Simulation summary

When lithium beryllium silicide (LiBeSi) [P6<sub>3</sub>/mmc] is calculated with GGA-PBEsol, the net magnetic moment μ is 0.00 μB per atom.
As measured, LiCdP (half-Heusler, F-43m) has a band gap of 1.3 eV. When lithium cadmium phosphide (LiCdP) [Pnma] is calculated with HSE, the computed minimum vertical gap between the valence and conduction bands is 1.08 eV and the density is 4.43 g/cm^3.
When Cs2TlGaF6 [Fm-3m] is calculated with HSE, the computed minimum vertical gap between the valence and conduction bands is 6.61 eV.
When Al<sub>3</sub>P<sub>2</sub>As [I-4m2] is calculated with GGA-PBEsol, the cell volume per atom is 21.3 Å3/atom.